Task: estimate the r²SCAN+D4 result for Pr7O8Te2 (I4mm).
Answer: layer exfoliation energy 43.7 meV/Å^2 and exfoliation energy excluding the vdW contribution 38.2 meV/Å^2

Q: What does r²SCAN+rVV10 give for Nb2CTeSe (P3m1)?
A: The layer exfoliation energy is 28.2 meV/Å^2, the energy of exfoliation is 55 meV atom⁻¹, the monolayer DOS at EF is 0.18 per eV per atom, the monolayer band overlap is 0.26 eV and the vacuum level shift ΔE_vac across the layer is 0.92 eV.

Q: What does r²SCAN+rVV10 give for IrMnO6 (C2)?
A: The layer exfoliation energy is 19.0 meV/Å^2, the energy of exfoliation is 52 meV atom⁻¹ and the E_exf (lower-energy stacking) is 20.4 meV/Å^2.

Task: estimate the r²SCAN+rVV10 result for YAsSe4 (P-1).
Answer: layer exfoliation energy 16.2 meV/Å^2, energy of exfoliation 64 meV atom⁻¹, single-layer ionization energy (IE) 6.32 eV, 1L electron affinity 5.09 eV and vertical distance between the top and bottom atoms of a layer 5.62 Å